Calculated properties

Crystal, Space group, Method, Result
In4NSb3, "P3m1, trigonal", vdW-DF, unit cell volume 267.8 Å³; number of atoms in the cell 8
Li9NiCo5Si5O20, Pc, r²SCAN+U, unit cell volume 820.0 Å³; number of formula units Z 2
InAl4Sb4As, "Cm, monoclinic", r²SCAN-L, volume of the conventional unit cell (20 atoms) 578.5 Å³
ScAg8, "I4/mmm, tetragonal", GGA-PBEsol, cell volume 307.5 Å³; number of formula units Z 2
Ca2PdGa, "P2_1/m, monoclinic", r²SCAN, unit cell volume 202.6 Å³; number of formula units Z 2; volume per atom 25.33 Å³
TaGeAs, P3212, GGA-PBEsol, unit-cell volume 145.0 Å³; number of formula units Z 3
Sc5Hf3N8, "R-3m, rhombohedral", r²SCAN, "cell volume V (hexagonal axes, 48 atoms) 548.6 Å³"
YInSi2O7, "C2, monoclinic", GGA-PBE, unit cell volume 282.5 Å³; number of formula units Z 2
TiSe3, "Cmcm, orthorhombic", r²SCAN+D3(BJ), unit cell volume 349.4 Å³; number of formula units Z 4
Ti3Al, "I4/mmm, tetragonal", HSE, unit cell volume (8 atoms) 132.5 Å³; volume per atom 16.57 Å³
alpha-NbO2, -, PBE+D3, unit cell volume 1129 Å³; number of formula units Z 32
CuFeSc2O5, "P-6m2, hexagonal", r²SCAN+U, unit cell volume 108.0 Å³; number of formula units Z 1; volume per atom 12.00 Å³